Calculated properties

1. Li2WCr3O8 [#36]: PBE+U cell volume V 591.4 Å³, number of formula units Z 4
2. Ag2InBSe4 [#82]: HSE06 conventional cell volume 376.5 Å³, number of formula units Z 2, volume per atom 23.53 Å³
3. V2IrNiSi2 [#160]: PBEsol volume of the unit cell (hexagonal axes) 263.0 Å³, number of formula units Z 3
4. iron monophosphide [#194]: r²SCAN unit cell volume 46.91 Å³, number of formula units Z 2